DFT results

Compound & Space group & Method & Remark & Result \\
\hline
La2NiSi & R3m & DFT (LDA) & - & conventional cell volume (hexagonal axes, Z = 3) 263.2 Å³ \\
MnIn & Pm-3m & DFT-PBEsol & not the ground state & conventional cell volume (Z = 1) 33.46 Å³ \\
Au2N4TeSe & P1 & PET-OMat-S+D3(BJ) (machine-learned potential) & - & conventional cell volume (8 atoms) 200.3 Å³ \\
MgSr$_{3}$O & Pm$\bar{3}$m, no. 221 & DFT-HSE06 & - & conventional cell volume 150.1 Å³; number of formula units Z 1; volume per atom 30.02 Å³ \\